First-principles data

Crystal  Space group  System  Functional  Result
AlTlSb<sub>2</sub>  I-42d, no. 122  -  LDA  lowest optical phonon at the zone centre (negative if imaginary) 32.70 cm⁻¹
V<sub>4</sub>NiPd  Cmmm, no. 65  -  r2SCAN  lowest optical phonon at the zone centre (negative if imaginary) 98.57 cm⁻¹
CaPd<sub>2</sub>Ag<sub>4</sub>  I4/mmm, no. 139  -  PBEsol  lowest optical phonon at the zone centre (negative if imaginary) 65.62 cm⁻¹; resistivity from phonons at 300 K (in the basal plane) 6.156 μΩ cm; resistivity from phonons at 300 K (along c) 9.887 μΩ cm; electron-phonon coupling constant λ 0.146; electrons' mean free path at 300 K 22.80 nm
SrRh<sub>2</sub>As<sub>2</sub>  I4/mmm, no. 139  +3.6% uniaxial strain along [001], other dimensions held  HSE06  lowest optical phonon at the zone centre (negative if imaginary) 85.43 cm⁻¹